DFT results

[r2SCAN] monoclinic Fe3 Ir4 Ni2 (C2/m): principal EFG component Vzz at the Ni site = 2.68 ×10²¹ V/m², ηQ(Ni) = 0.67, magnitude of e²qQ/h at the Ni site = 10.5 MHz, highest zero-field quadrupole resonance frequency of the Ni nuclei = 5.63 MHz
[r2SCAN] tetragonal Ag1 N1 Ti2 Zr1 (P4/mmm): principal EFG component Vzz at the Zr site = -10.3 ×10²¹ V/m², ηQ(Zr) = 0.00, magnitude of e²qQ/h at the Zr site = 43.7 MHz, highest zero-field quadrupole resonance frequency of the Zr nuclei = 13.1 MHz, principal EFG component Vzz at the Ti site = -7.96 ×10²¹ V/m², ηQ(Ti) = 0.09
[r2SCAN] rhombohedral C2 K2 Mg1 O6 (R-3m): principal EFG component Vzz at the K site = 2.11 ×10²¹ V/m², ηQ(K) = 0.00, magnitude of e²qQ/h at the K site = 3.07 MHz, highest zero-field quadrupole resonance frequency of the K nuclei = 1.53 MHz, principal EFG component Vzz at the Mg site = 0.55 ×10²¹ V/m², ηQ(Mg) = 0.00
[r2SCAN] rhombohedral Li3 Sc3 Se8 Ti1 (R-3m): principal EFG component Vzz at the Li site = 0.006 ×10²¹ V/m², ηQ(Li) = 0.81, magnitude of e²qQ/h at the Li site = 0.0062 MHz, highest zero-field quadrupole resonance frequency of the Li nuclei = 0.0034 MHz, principal EFG component Vzz at the Sc site = -0.33 ×10²¹ V/m², ηQ(Sc) = 0.15
[r2SCAN] tetragonal Pd2 Sc1 Si2 (P4/nmm): principal EFG component Vzz at the Sc site = 1.85 ×10²¹ V/m², ηQ(Sc) = 0.00, magnitude of e²qQ/h at the Sc site = 9.87 MHz, highest zero-field quadrupole resonance frequency of the Sc nuclei = 2.11 MHz
[r2SCAN] La2Pd3Ga4Sn (P-4m2): principal EFG component Vzz at the La site = 6.44 ×10²¹ V/m², ηQ(La) = 0.54, magnitude of e²qQ/h at the La site = 32.1 MHz, highest zero-field quadrupole resonance frequency of the La nuclei = 6.66 MHz, principal EFG component Vzz at the Sn site = -10.2 ×10²¹ V/m², ηQ(Sn) = 0.00
[r2SCAN] hexagonal Ag1 Au1 In3 Pt1 Y3 (P-6): principal EFG component Vzz at the Y site = 4.36 ×10²¹ V/m², ηQ(Y) = 0.36, principal EFG component Vzz at the Ag site = 6.22 ×10²¹ V/m², ηQ(Ag) = 0.00, principal EFG component Vzz at the In site = -8.11 ×10²¹ V/m², ηQ(In) = 0.35
[r2SCAN] monoclinic C2 Eu1 N2 S2 (C2/c): principal EFG component Vzz at the N site = -3.60 ×10²¹ V/m², ηQ(N) = 0.41, magnitude of e²qQ/h at the N site = 1.78 MHz, highest zero-field quadrupole resonance frequency of the N nuclei = 1.52 MHz, principal EFG component Vzz at the S site = 21.0 ×10²¹ V/m², ηQ(S) = 0.09